Within r²SCAN+rVV10, Zr2SrSe4 (Cmcm) is found to have a volume of 24 Å^3/atom.